Mn3FeGe2 in Ibam
functional: r2SCAN+DMFT at 600 K with a fixed double counting, paramagnetic, from the conductivity under 0.5 eV
effective plasma frequency ωp from the DMFT optical spectral weight below 0.5 eV: 3.34 eV